Calculated properties

We ran r2SCAN on Mg5SeS4 [I4/mmm] (at T = 300 K) and found that its lattice thermal conductivity within one 100 nm grain (a) is 5.6 W/(m K), its lattice thermal conductivity within one 100 nm grain (b) is 5.6 W/(m K) and its lattice thermal conductivity within one 100 nm grain (c) is 2.4 W/(m K).
We ran r2SCAN on TiGeO4 [Pmmm] and found that its density is 5.16 g/cm³, its energy above competing phases is 21 meV/atom and its cohesive energy is 5.87 eV/atom.
When Ba4In2F [I4/mmm] is calculated with r2SCAN, the volume is 39.6 Å³ per atom.
We ran r²SCAN+rVV10 on CrSe2 [P-3m1] and found that its absorption of a small sphere in water (400 to 700 nm) is 15 μm²/μm³ and its absorption of a small sphere in water (700 to 1350 nm) is 12 μm²/μm³.
When Ni2Sn [P4/nmm] is calculated with PBEsol, the volume is 14.0 Å³ per atom.
We ran r2SCAN on CaLa3Au4 [I4/mmm] and found that its plasma frequency is 4.39 eV, its rms Fermi velocity is 5.12 ×10⁵ m/s, its resistivity times mean free path is 13.8 ×10⁻¹⁶ Ω m², its lowest plasma frequency is 4.28 eV, its highest plasma frequency is 4.44 eV and its resistivity times mean free path along best axis is 13.2 ×10⁻¹⁶ Ω m².
When NiCr3(SO4)6 [R3] is calculated with HSE06, the sizes of the largest moments within atomic spheres (Cr) is 2.46 μB and the sizes of the largest moments within atomic spheres (Ni) is 1.76 μB.
When Co2Ga [Pnma] is calculated with r²SCAN+SOC, the spin magnetisation is 0.99 T.